| crystal | symmetry | method | result |
|---|---|---|---|
| Al2MoTe4 | C2/m | r2SCAN+rVV10 | cell volume (84 atoms) 2787 Å³ |
| AgGa2AsTe2 | I-4m2 | PET-OMat-S (machine-learned potential) | unit-cell volume 347.9 Å³; number of atoms in the cell 12 |
| RuOsIrBe intermetallic | P4mm, tetragonal | r2SCAN | unit cell volume (4 atoms) 49.28 Å³ |
| ZnMnO3 (zinc manganese oxide) | Pnma, orthorhombic | r2SCAN+U | unit cell volume (20 atoms) 223.2 Å³ |
| LiAl3 intermetallic | I4/mmm, tetragonal | PET-MAD-S 1.6 (machine-learned potential) | cell volume (Z = 2) 128.2 Å³; volume per atom 16.02 Å³ |
| K2Ce2HfS6 (potassium cerium hafnium sulfide) | C2/m, monoclinic | r2SCAN+rVV10 | cell volume V 621.7 Å³; number of formula units Z 2; volume per atom 28.26 Å³ |
| Zr4PdPt3Ge4 (zirconium palladium platinum germanide) | Pm, monoclinic | r2SCAN | cell volume V 205.5 Å³; number of formula units Z 1; volume per atom 17.12 Å³ |
| Ti3Au4 intermetallic | I4/mmm, tetragonal | PET-OMat-S (machine-learned potential) | volume of the conventional unit cell 240.0 Å³; number of atoms in the cell 14 |
| PdTe5 (palladium telluride) | P2/m, monoclinic | r2SCAN+rVV10 | unit cell volume 171.3 Å³; number of formula units Z 1; volume per atom 28.55 Å³ |
| B2 TiRu | Pm-3m | r2SCAN | unit cell volume 28.94 Å³; number of formula units Z 1 |
| C15H14ClN3O5 | P-1 | r2SCAN+rVV10 | volume of the conventional unit cell 717.4 Å³; number of formula units Z 2 |
| CaIn2Si2 (calcium indium silicide) | C2/m, monoclinic | PET-MAD-S 1.6 (machine-learned potential) | cell volume 245.6 Å³; number of formula units Z 2 |
| tetragonal pentamolybdenum trisilicide | - | r2SCAN0 | volume of the conventional unit cell (32 atoms) 447.0 Å³ |
| delta-hafnium nitride | - | PBE | unit cell volume (8 atoms) 94.08 Å³ |
| CrFe5Al4 | P4/mmm | PBEsol | unit cell volume (Z = 1) 112.7 Å³ |
| Mg2LiInSe4 (magnesium lithium indium selenide) | Cm, monoclinic | HSE06 | conventional cell volume (Z = 2) 421.6 Å³; volume per atom 26.35 Å³ |